Calculated properties

According to r2SCAN, quasi-harmonic to first order, at constant pressure, with the electrons' part, if any, zinc-blende silicon carbide (SiC) has a constant-pressure heat capacity Cp at 300 K computed with the r2SCAN functional of 26.8 J/(mol K). As measured, it has a heat capacity of 26.84 J/(mol K) (beta, 298 K).
According to r2SCAN+U, Sr3Co2AmO8 in P1 has a ΔE_hull of 69 meV per atom, a density of states at the Fermi level of 0.03 per eV per atom, a bare Sommerfeld coefficient of 1.1 mJ/(mol K²), a density of 6.84 g/cc and a formation energy E_f calculated with spin–orbit coupling (SOC) of -2.457 eV per atom.
According to DFT (r2SCAN), Au3 Ga1 Zn1 in P21/m, monoclinic has a ΔE_hull of 44 meV per atom, a cohesive energy of 3.07 eV per atom, a density of states at the Fermi level of 0.24 per eV per atom, a bare Sommerfeld coefficient of 2.90 mJ/(mol K²), a density of 13.9 g/cc and a formation energy E_f calculated with spin–orbit coupling (SOC) of -0.159 eV per atom.
At the r2SCAN+rVV10 level, a-Ga15.1Sn15.1Zn8.5O61.3 (remark: a learned potential made the glass) shows a vibrational entropy S_vib at 300 K of 2.41 k_B per atom and a vibrational zero-point energy of 67.8 meV per atom.
According to r2SCAN+rVV10, Bi2 Ca1 Rh1 in P4/nmm, tetragonal has a ΔE_hull of 32 meV per atom, a cohesive energy of 3.84 eV per atom, a density of states at the Fermi level of 0.51 per eV per atom, a bare Sommerfeld coefficient of 4.80 mJ/(mol K²), a density of 9.20 g/cc and a formation energy E_f calculated with spin–orbit coupling (SOC) of -0.527 eV per atom.
According to r2SCAN+rVV10, a-GeSeS (atomic ratio Ge:Se:S = 31:19:50) (remark: a learned potential made the glass) has a vibrational entropy S_vib at 300 K of 3.94 k_B per atom and a vibrational zero-point energy of 39.5 meV per atom.
At the DFT (r2SCAN) level, Si2 Y1 Zr2 in P4/mbm, tetragonal shows a ΔE_hull of 120 meV per atom, a cohesive energy of 5.74 eV per atom, a density of states at the Fermi level of 0.86 per eV per atom, a bare Sommerfeld coefficient of 10.10 mJ/(mol K²) and a density of 5.44 g/cc.
At the r2SCAN+U, quasi-harmonic to first order, at constant pressure, with the electrons' part, if any level, Cu1 Fe1 O3 in R-3, rhombohedral shows an isobaric heat capacity Cp at 300 K from r2SCAN with a Hubbard U correction of 97.5 J/(mol K).